DFT results

## YScAl4 [F-43m]
r2SCAN results
dNN(Al–Al): 2.72 angstrom
closest Sc–Al contact distance: 3.20 angstrom
closest Y–Al contact distance: 3.20 angstrom

## orthorhombic LuSi [Cmcm, orthorhombic]
r2SCAN results
dNN(Si–Si): 2.47 angstrom
closest Lu–Si contact distance: 2.86 angstrom

## rhombohedral Bi₂Se₃
r²SCAN+rVV10 results
closest Bi–Se contact distance: 2.85 angstrom

## monoclinic FeZnSb₆ [C2/m, monoclinic]
r²SCAN+rVV10 results
closest Fe–Sb contact distance: 2.53 angstrom
closest Zn–Sb contact distance: 2.70 angstrom